Computed values

When C2TaV2 (#15) is calculated with DFT-HSE06, the cell volume V (Z = 4) is 218.9 Å³.

We ran r²SCAN+D3(BJ) on 2H-tin disulfide (#164) and found that its cell volume (Z = 1) is 69.04 Å³.

When AgInSn (#156) is calculated with DFT-PBE, the volume of the unit cell is 72.11 Å³ and the number of formula units Z is 1.

We ran DFT-r2SCAN on Mg2N2Zn (#139) and found that its conventional cell volume is 159.0 Å³, its number of formula units Z is 2 and its volume per atom is 15.90 Å³.

We ran DFT-r2SCAN on Cs2PbSe2 (#72) and found that its cell volume is 876.6 Å³, its number of formula units Z is 4 and its volume per atom is 43.83 Å³.

When AgGa2Pd2Y (#164) is calculated with DFT-PBEsol, the volume of the conventional unit cell is 104.5 Å³ and the number of atoms in the cell is 6.

When La2O2PbSn (#99) is calculated with r²SCAN+rVV10, the conventional cell volume is 141.0 Å³ and the number of formula units Z is 1.

We ran revPBE on orthorhombic zinc silicon nitride (#33) and found that its volume of the unit cell is 171.5 Å³ and its number of formula units Z is 4.

We ran PET-OMat-S (machine-learned potential) on CMn3Sn (#221) and found that its unit cell volume is 59.06 Å³ and its number of formula units Z is 1.

When AsNa2O6Ta (#148) is calculated with DFT-PBE, the conventional cell volume (hexagonal axes) is 328.0 Å³ and the number of formula units Z is 3.

When Cs4Ag2PBi (Amm2) is calculated with MS0, the cell volume (Z = 2) is 646.4 Å³.

When Y3InSe6 (R3) is calculated with DFT-r2SCAN, the volume of the conventional unit cell (hexagonal axes, 30 atoms) is 844.5 Å³.